| Compound | Space group | Case | Theory | Remark | Result |
|---|---|---|---|---|---|
| As2Ba3O6 | P-1 | - | r2SCAN meta-GGA | - | E_form -2.5 eV atom⁻¹ |
| Ca4O6Pt | R-3c | - | r2SCAN meta-GGA | - | mass per unit volume 5.34 g/cm^3; E_coh 5.40 eV atom⁻¹ |
| Al2Cu3Te6 | R3 | - | DFT (PBEsol) | - | E_form -0.1 eV atom⁻¹ |
| MgPdPtAl | F-43m | - | r2SCAN meta-GGA | - | mean atomic volume 15 Å³/atom |
| Fm-3m Cu(111) on Fm-3m YH2(111) | - | - | r2SCAN+rVV10 | - | work of separation (WoS) 2.11 J/m^2; d_min (film–substrate) 1.82 Å; work function difference (Cu minus YH2) 2.14 eV |
| Cu3RhTi2 | Fddd | - | r2SCAN meta-GGA | - | computed bandgap 0.0 eV |
| Hf2PtS3Se3 | Cm | sheet, 1 layer | r2SCAN+D3(BJ) | - | energy of cleavage 0.4 J/m^2 |
| C6H6CdN4O4 | P-1 | positive charge carriers (holes) | HSE06 with spin–orbit coupling | The holes are so heavy that they may hop rather than move in bands, which the calculation assumes | thermopower at 300 K for a doping level of 1e+18 cm⁻³ 691 μV/K; thermopower at 300 K for a doping level of 1e+19 cm⁻³ 492 μV/K; thermopower at 300 K for a doping level of 1e+20 cm⁻³ 294 μV/K; thermopower at 300 K for a doping level of 1e+21 cm⁻³ 93 μV/K |
| amorphous germanium-tellurium-selenium (6 at.% Ge, 60 at.% Te and 34 at.% Se) | - | - | r2SCAN+rVV10 | - | mass density ρm 5.212 g/cm^3; elastic modulus (E) 15.586 GPa; average atomic coordination 2.303; average bond length d_avg 2.652 Å |
| NdMgSn | I4/mmm | (001) surface, ending in Nd over Sn | r2SCAN meta-GGA | - | WF 3.0 eV |
| AlCTa2 MAX phase | - | Mg_Al, 1 in 8 | HSE06 hybrid DFT | - | substitution energy E_sub 0.9 eV |
| CsCuTe | P63/mmc | - | r2SCAN meta-GGA | - | mean atomic volume 34 Å³/atom |
| HgZn2Be7Te10 | P-4m2 | temperature: 300 | HSE06 hybrid DFT | - | lattice thermal conductivity along the c axis at 300 K (BTE, HSE06) 2.93 W/(m K) |
| K3O6RhTl2 | C2/m | - | r2SCAN meta-GGA | - | Vzz(Tl) 19.5 ×10²¹ V/m²; EFG asymmetry parameter η at the Tl site 0.01; Vzz(Rh) -1.59 ×10²¹ V/m²; EFG asymmetry parameter η at the Rh site 0.02 |
| SrPo | P63/mmc | temperature: 300 | Boltzmann equation in PET-MAD, on a structure that the potential relaxed and DFT didn't | - | ratio of coherences' conductivity κC to total lattice thermal conductivity at 300 K (Boltzmann equation, machine-learned force field) 4.64 %; relative contribution of four-phonon processes to the scattering of heat-carrying modes at 300 K, from the Boltzmann transport equation with a machine-learned potential 9.1 %; cutoff MFP giving half of the total lattice thermal conductivity at 300 K by the BTE with a machine-learned force field 23.6 nm; lattice contribution to the a-axis thermal conductivity at 300 K (MLFF + BTE) 2.60 W/(m K); MLIP-based phonon thermal conductivity in the b direction at 300 K from Boltzmann transport theory 2.60 W/(m K); κL along c at 300 K (MLIP-BTE) 2.88 W/(m K) |
| FeZn2Zr5 | Pbam | - | r2SCAN meta-GGA | - | computed bandgap 0.0 eV |
| LaNi2In | Pmma | - | r2SCAN meta-GGA | - | product of resistivity and electron mean free path along the least favourable axis 21.1 ×10⁻¹⁶ Ω m² |
| AsPrTe | Pnma | - | r2SCAN+rVV10 | - | bulk modulus divided by modulus of rigidity 1.58; longitudinal sound velocity 4.23 km s⁻¹; transverse sound velocity 2.48 km s⁻¹; average sound speed v_avg 2.75 km s⁻¹; TD 271 K; minimal lattice thermal conductivity (k_min) 0.56 W/(m K) |
| LiNbO3-type MgO3Ti | R3c | Mg_i | r2SCAN with HSE06 band edges | further charges may be stable | 300 K emission peak width (FWHM) for capture of a VBM hole by the +1 charge state 0.66 eV |
| BaGd2Mn2O7 | P42/mnm | - | r2SCAN+U | - | intraband plasma frequency 2.09 eV; RMS Fermi velocity 4.91 ×10⁵ m/s; product of electrical resistivity ρ and carrier mean free path λ 58.6 ×10⁻¹⁶ Ω m²; lowest plasma frequency ωp 0.03 eV; maximum plasma frequency 2.57 eV; ρλ along the most favorable axis 39.1 ×10⁻¹⁶ Ω m² |
| BBaFO3Zn | P-6 | S_F, in the growth that favours it most | r2SCAN with HSE06 band edges | further charges may be stable | defect formation energy of the -1 charge state for EF at the valence band edge 4.45 eV |
| LuS2Tl | R-3m | electrons as charge carriers | HSE06 with spin–orbit coupling | - | (PF/τ)_max (300 K) 12 ×10¹⁰ W/(m K² s); (PF/τ)_max (600 K) 32 ×10¹⁰ W/(m K² s); (PF/τ)_max (900 K) 55 ×10¹⁰ W/(m K² s) |
| ClCr2ISe2 | Pmm2 | S_I, 1 in 4 | HSE06 hybrid DFT | doubtful: it includes the strain energy of another functional's geometry | substitution energy E_sub 1.0 eV |
| Cu4Ge3InY2 | P-4m2 | - | r2SCAN meta-GGA | - | absorption cross section per unit volume of a small sphere in water from 400 to 700 nm 15 μm²/μm³; absorption cross section per unit volume of a small sphere in water from 700 to 1350 nm 7.3 μm²/μm³ |